Cu2GaCrO4 (space group P-3m1) was studied in r²SCAN+U and HSE06, where its frequency of the strongest IR mode equals 501 1/cm, its intensity of the strongest IR band equals 1816 km/mol, its sum of IR intensities equals 4281 km/mol and its highest polar LO phonon frequency equals 771 1/cm.

Within r²SCAN+U and HSE06, orthorhombic YCrO3 is found to have a frequency of the strongest IR mode of 466 1/cm, an intensity of the strongest IR band of 661 km/mol, a sum of IR intensities of 4579 km/mol and a highest polar LO phonon frequency of 730 1/cm.

ZnBeTe2 (space group Cm, monoclinic) was studied in r²SCAN+rVV10 and r²SCAN, where its frequency of the strongest IR mode equals 412 1/cm, its intensity of the strongest IR band equals 267 km/mol, its sum of IR intensities equals 1063 km/mol and its highest polar LO phonon frequency equals 476 1/cm.

Mn5CrO12 (space group C2/m, monoclinic) was studied in r²SCAN+U+rVV10 and HSE06, where its frequency of the strongest IR mode equals 463 1/cm, its intensity of the strongest IR band equals 7943 km/mol, its sum of IR intensities equals 20061 km/mol and its highest polar LO phonon frequency equals 731 1/cm.

Within r2SCAN meta-GGA, La2GaSbO7 (space group Imma, orthorhombic) is found to have a frequency of the strongest IR mode of 368 1/cm, an intensity of the strongest IR band of 1764 km/mol, a sum of IR intensities of 9169 km/mol and a highest polar LO phonon frequency of 687 1/cm.

Within r²SCAN+U and HSE06, MgNiSiO4 (space group Pnma, orthorhombic) is found to have a frequency of the strongest IR mode of 880 1/cm, an intensity of the strongest IR band of 644 km/mol, a sum of IR intensities of 4096 km/mol and a highest polar LO phonon frequency of 1061 1/cm.

Ta2O5 (space group Pmmn, orthorhombic) was studied in r2SCAN meta-GGA, where its frequency of the strongest IR mode equals 595 1/cm, its intensity of the strongest IR band equals 3619 km/mol, its sum of IR intensities equals 14907 km/mol and its highest polar LO phonon frequency equals 1007 1/cm.

Cd2Ge2AsP3 (space group C2, monoclinic) was studied in r2SCAN meta-GGA, where its frequency of the strongest IR mode equals 339 1/cm, its intensity of the strongest IR band equals 459 km/mol, its sum of IR intensities equals 2175 km/mol and its highest polar LO phonon frequency equals 385 1/cm.

CuBeGaSe3 (space group Cm) was studied in r2SCAN meta-GGA, where its frequency of the strongest IR mode equals 410 1/cm, its intensity of the strongest IR band equals 422 km/mol, its sum of IR intensities equals 1693 km/mol and its highest polar LO phonon frequency equals 532 1/cm.

Within r2SCAN meta-GGA, ThTa2O7 (space group C2/m) is found to have a frequency of the strongest IR mode of 209 1/cm, an intensity of the strongest IR band of 3462 km/mol, a sum of IR intensities of 14138 km/mol and a highest polar LO phonon frequency of 828 1/cm.

Na2MnGeO4 (space group Pc, monoclinic) was studied in r²SCAN+U and HSE06, where its frequency of the strongest IR mode equals 704 1/cm, its intensity of the strongest IR band equals 532 km/mol, its sum of IR intensities equals 3399 km/mol and its highest polar LO phonon frequency equals 792 1/cm.

cubic CsCaBr3 was studied in r²SCAN+rVV10 and r²SCAN, where its frequency of the strongest IR mode equals 219 1/cm, its intensity of the strongest IR band equals 535 km/mol, its sum of IR intensities equals 669 km/mol and its highest polar LO phonon frequency equals 258 1/cm.

Within r²SCAN+rVV10 and r²SCAN, Rb2AgNbSe4 (space group Fddd, orthorhombic) is found to have a frequency of the strongest IR mode of 310 1/cm, an intensity of the strongest IR band of 260 km/mol, a sum of IR intensities of 648 km/mol and a highest polar LO phonon frequency of 325 1/cm.

Pd(SO4)2 (space group C2/m, monoclinic) was studied in r²SCAN+rVV10 and r²SCAN, where its frequency of the strongest IR mode equals 967 1/cm, its intensity of the strongest IR band equals 2936 km/mol, its sum of IR intensities equals 7945 km/mol and its highest polar LO phonon frequency equals 1349 1/cm.

Ag2CuMgF6 (space group P2_1/c, monoclinic) was studied in r²SCAN and HSE06, where its frequency of the strongest IR mode equals 513 1/cm, its intensity of the strongest IR band equals 329 km/mol, its sum of IR intensities equals 2265 km/mol and its highest polar LO phonon frequency equals 581 1/cm.

Within r2SCAN meta-GGA, Ge3O4 (space group P4_2/mbc, tetragonal) is found to have a frequency of the strongest IR mode of 450 1/cm, an intensity of the strongest IR band of 2018 km/mol, a sum of IR intensities of 6237 km/mol and a highest polar LO phonon frequency of 680 1/cm.

spinel MgRh2O4 (space group Fd-3m) was studied in r2SCAN meta-GGA, where its frequency of the strongest IR mode equals 514 1/cm, its intensity of the strongest IR band equals 3136 km/mol, its sum of IR intensities equals 4008 km/mol and its highest polar LO phonon frequency equals 645 1/cm.

Within r²SCAN+U+rVV10 and HSE06, Mn2ZrF8·6H2O (space group C2/c) is found to have a frequency of the strongest IR mode of 3312 1/cm, an intensity of the strongest IR band of 4409 km/mol, a sum of IR intensities of 24487 km/mol and a highest polar LO phonon frequency of 3508 1/cm.

Sr2MgTeO6 (space group C2/m, monoclinic) was studied in r2SCAN meta-GGA, where its frequency of the strongest IR mode equals 318 1/cm, its intensity of the strongest IR band equals 802 km/mol, its sum of IR intensities equals 6303 km/mol and its highest polar LO phonon frequency equals 774 1/cm.

ScSiTe3 (space group P-31m, trigonal) was studied in r²SCAN+rVV10 and r²SCAN, where its frequency of the strongest IR mode equals 183 1/cm, its intensity of the strongest IR band equals 853 km/mol, its sum of IR intensities equals 1391 km/mol and its highest polar LO phonon frequency equals 369 1/cm.

Sr2ZnZrS5 (space group Cmc21) was studied in r2SCAN meta-GGA, where its frequency of the strongest IR mode equals 144 1/cm, its intensity of the strongest IR band equals 1224 km/mol, its sum of IR intensities equals 4508 km/mol and its highest polar LO phonon frequency equals 360 1/cm.

Within r2SCAN meta-GGA, TmAgS2 (space group I41md) is found to have a frequency of the strongest IR mode of 147 1/cm, an intensity of the strongest IR band of 470 km/mol, a sum of IR intensities of 1756 km/mol and a highest polar LO phonon frequency of 323 1/cm.

BaMn(CO3)F2 (space group P6_3/m, hexagonal) was studied in r²SCAN+U and HSE06, where its frequency of the strongest IR mode equals 1461 1/cm, its intensity of the strongest IR band equals 2765 km/mol, its sum of IR intensities equals 4235 km/mol and its highest polar LO phonon frequency equals 1543 1/cm.

Within r2SCAN meta-GGA, ZnBeO2 (space group I-42d) is found to have a frequency of the strongest IR mode of 710 1/cm, an intensity of the strongest IR band of 1200 km/mol, a sum of IR intensities of 2752 km/mol and a highest polar LO phonon frequency of 903 1/cm.

Within r²SCAN+rVV10 and r²SCAN, BaSnOTe (space group Pnma, orthorhombic) is found to have a frequency of the strongest IR mode of 535 1/cm, an intensity of the strongest IR band of 541 km/mol, a sum of IR intensities of 2273 km/mol and a highest polar LO phonon frequency of 576 1/cm.

Within r²SCAN and HSE06, K2TcF6 (space group P-3m1, trigonal) is found to have a frequency of the strongest IR mode of 559 1/cm, an intensity of the strongest IR band of 1022 km/mol, a sum of IR intensities of 1956 km/mol and a highest polar LO phonon frequency of 638 1/cm.

SrLa2Se4 (space group I-42d, tetragonal) was studied in r²SCAN+rVV10 and r²SCAN, where its frequency of the strongest IR mode equals 124 1/cm, its intensity of the strongest IR band equals 559 km/mol, its sum of IR intensities equals 2036 km/mol and its highest polar LO phonon frequency equals 210 1/cm.

SiP2O7 (space group P2_1/c, monoclinic) was studied in r2SCAN meta-GGA, where its frequency of the strongest IR mode equals 1128 1/cm, its intensity of the strongest IR band equals 1770 km/mol, its sum of IR intensities equals 10337 km/mol and its highest polar LO phonon frequency equals 1309 1/cm.

Within r2SCAN meta-GGA, Ag5AuF4 (space group Cm) is found to have a frequency of the strongest IR mode of 199 1/cm, an intensity of the strongest IR band of 332 km/mol, a sum of IR intensities of 2069 km/mol and a highest polar LO phonon frequency of 344 1/cm.

Within r²SCAN and HSE06, spinel CdCr2Se4 (space group Fd-3m, cubic) is found to have a frequency of the strongest IR mode of 256 1/cm, an intensity of the strongest IR band of 918 km/mol, a sum of IR intensities of 1119 km/mol and a highest polar LO phonon frequency of 287 1/cm.

Sr2MnO3F (space group P4/nmm) was studied in r²SCAN+U and HSE06, where its frequency of the strongest IR mode equals 589 1/cm, its intensity of the strongest IR band equals 1938 km/mol, its sum of IR intensities equals 5061 km/mol and its highest polar LO phonon frequency equals 736 1/cm.

Within r2SCAN meta-GGA, BiInO3 (space group Pnma) is found to have a frequency of the strongest IR mode of 352 1/cm, an intensity of the strongest IR band of 882 km/mol, a sum of IR intensities of 4799 km/mol and a highest polar LO phonon frequency of 594 1/cm.